Crystal	Symmetry	Theory	Antiferromagnetic transition temperature [K]	Magnetic transition temperature (MFA) [K]	Curie–Weiss θ [K]	Total magnon bandwidth W_mag [meV]	Maximum spin-wave velocity [km/s]
tetragonal Hf₂MnAu	P4/mmm	DFT (r2SCAN)	1260	1800	1610	702	46